{"compound": "Sc2SiGeO7", "space_group": "Cm, #8", "method": "DFT-PBEsol", "electron effective mass [electron masses]": 2.21}
{"compound": "Cs2HgZn2H6", "space_group": "P-1, #2", "method": "DFT-r2SCAN", "electron effective mass [electron masses]": 0.69}
{"compound": "KCdBiBr6", "space_group": "P312, #149", "method": "DFT-r2SCAN", "remark": "doubtful: two programs disagree under PBEsol", "electron effective mass [electron masses]": 0.97}
{"compound": "LiBiTe2", "space_group": "R-3m, #166", "method": "TASK", "remark": "doubtful", "electron effective mass [electron masses]": 0.30}
{"compound": "Na2ZnPH", "space_group": "P21/m, #11", "method": "DFT-r2SCAN", "electron effective mass [electron masses]": 0.53}
{"compound": "Cu2SiSeTe2", "space_group": "Cmc21, #36", "method": "DFT (LDA)", "remark": "doubtful", "electron effective mass [electron masses]": 0.08}
{"compound": "thulium mononitride (TmN)", "space_group": "Fm-3m, #225", "method": "DFT-r2SCAN", "electron effective mass [electron masses]": 0.20}
{"compound": "C9H16O3", "space_group": "P21, #4", "method": "r²SCAN+rVV10", "electron effective mass [electron masses]": 4.00}
{"compound": "lead diiodide (PbI2)", "space_group": "Pnma, #62", "method": "MGGAC", "electron effective mass [electron masses]": 0.40}
{"compound": "AgBi2Cl8", "space_group": "P-1, #2", "method": "r²SCAN+rVV10", "electron effective mass [electron masses]": 8.80}
{"compound": "zinc indium selenide (ZnIn2Se4)", "space_group": "Fd-3m, #227", "method": "r²SCAN+rVV10", "electron effective mass [electron masses]": 0.08}
{"compound": "potassium hexafluorophosphate (KPF6)", "space_group": "Fm-3m, #225", "method": "DFT-r2SCAN", "electron effective mass [electron masses]": 0.68}